Computed values

orthorhombic Ba4 Bi5 Pb1 [Pmmm]; r²SCAN+rVV10; cell volume: 384.8 Å³; number of atoms in the cell: 10
orthorhombic Al3 Ga1 W4 Zr4 [Amm2]; HSE12+SOC; unit cell volume: 432.6 Å³; number of formula units Z: 2; volume per atom: 18.03 Å³
CaCu5-type LaNi5; optB86b-vdW; volume of the unit cell (Z = 1): 84.09 Å³; volume per atom: 14.02 Å³
AuO2 [P21/c]; r2SCAN; unit cell volume (12 atoms): 135.0 Å³